Simulation summary

Ge2SSe [P4/mmm, #123]; PET-OMAD-S (machine-learned potential); unit cell volume (4 atoms) 81.13 Å³
FePt2Ti [I4/mmm, #139]; DFT-PBEsol; unit-cell volume (Z = 2) 112.1 Å³; volume per atom 14.02 Å³
LiAlPtSn [F-43m]; PET-MAD-S 1.6 (machine-learned potential); unit cell volume 257.2 Å³; number of formula units Z 4
BBaO3Rb [C2/m, #12]; r2SCAN+D3(BJ); unit cell volume 391.3 Å³; number of formula units Z 4